Simulation summary

W3Co5B2 (space group Cmmm) by DFT (r2SCAN) -> cell volume V (20 atoms) 215.6 Å³, volume per atom 10.78 Å³
Ti4GeSi7 (space group I212121) by DFT (r2SCAN) -> cell volume V 681.1 Å³, number of formula units Z 4
V3InC2 (space group P63/mmc) by hybrid DFT (HSE06) -> cell volume V (12 atoms) 138.1 Å³
Pb3SnS4 (space group R-3m) by DFT (r2SCAN) -> cell volume V (hexagonal axes, Z = 3) 627.1 Å³, volume per atom 26.13 Å³
Nb3Rh2Hg2 (space group I4/mmm) by r2SCAN+rVV10 -> cell volume V (Z = 2) 240.1 Å³
SrCaMg4O6 (space group C2/m) by hybrid DFT (HSE06) -> cell volume V 283.5 Å³, number of formula units Z 2
sodium iodide (space group Fm-3m) by DFT (LDA) -> cell volume V (8 atoms) 245.7 Å³, volume per atom 30.71 Å³
Ni3Sn2Sb2 (space group C2/m) by DFT-PBEsol -> cell volume V (14 atoms) 249.0 Å³, volume per atom 17.78 Å³
ordered PbTe0.5S0.5 (space group P4/mmm) by DFT (LDA) -> cell volume V 116.1 Å³, number of atoms in the cell 4
LiCu3In2 (space group P-3m1) by DFT-PBE -> cell volume V 225.2 Å³, number of formula units Z 2
GeSiCSn (space group Cm) by DFT (LDA) -> cell volume V 426.6 Å³, number of atoms in the cell 24, volume per atom 17.78 Å³
Fe11Si5 (space group Pm-3m) by hybrid DFT (HSE06) (remark: doubtful) -> cell volume V (Z = 1) 190.7 Å³
W2IrPt (space group Pmmm) by r2SCAN-L -> cell volume V (4 atoms) 61.40 Å³
RbFeSeS (space group Immm) by r2SCAN+rVV10 -> cell volume V 437.4 Å³, number of formula units Z 4
CaAuCd3 (space group I4mm) by DFT-PBEsol -> cell volume V 232.2 Å³, number of formula units Z 2, volume per atom 23.22 Å³
Th2GeO2 (space group P-3m1) by DFT (r2SCAN) -> cell volume V (5 atoms) 99.85 Å³